Calculated properties

| compound | symmetry | theory | result |
|---|---|---|---|
| PtPb | P63/mmc, #194 | SevenNet-l3i5 (machine-learned potential) | unit cell volume 93.18 Å³; number of atoms in the cell 4; volume per atom 23.29 Å³ |
| Sc3In5 | Cmmm, #65 | r2SCAN+SOC | unit cell volume (Z = 2) 359.8 Å³ |
| SrCu2Ga | R-3m, #166 | DFT (r2SCAN) | unit cell volume (hexagonal axes, Z = 3) 248.8 Å³ |
| RaAu2Br6 | Immm | DFT (PBEsol) | unit cell volume 555.9 Å³; number of atoms in the cell 18 |
| CaB2C2 | P4/mbm, #127 | DFT (r2SCAN) | unit cell volume (Z = 2) 106.6 Å³ |
| In5Al2P5As2 | Imm2, #44 | DFT (PBEsol) | unit cell volume 688.5 Å³; number of formula units Z 2 |
| Na2Li | I4/mcm, #140 | SevenNet-0 (machine-learned potential) | unit cell volume 392.1 Å³; number of atoms in the cell 12 |
| La4SnGe3 | Cm | DFT (PBEsol) | unit cell volume (16 atoms) 436.6 Å³; volume per atom 27.29 Å³ |